DFT results

compound & symmetry & system & theory & remark & result \\
\hline
wurtzite zinc oxide & P6₃mc, hexagonal & (Cu_Zn–F_O) defect complex & r²SCAN & - & (1+/0) defect level above the top of the valence band 1.08 eV \\
orthoenstatite-type magnesium metagermanate & - & point defect V_O, site 8c at 0.03 0.69 0.49 & HSE & further charges may be stable & (2+/0) defect level above the top of the valence band 2.54 eV; (2+/0) defect level below the bottom of the conduction band 2.45 eV \\
monoclinic zirconia & - & (La_Zr–Ta_Zr) defect complex & r²SCAN & the host may rearrange around La_Zr–Ta_Zr(+2) & (2+/1+) defect level above the top of the valence band -0.22 eV \\
AlGeP & P3m1, trigonal & point defect O_P, site 1c at 2/3 1/3 0.41 & r2SCAN with HSE06 band edges & - & (0/1−) defect level above the top of the valence band 0.47 eV; (0/1−) defect level below the bottom of the conduction band 0.82 eV \\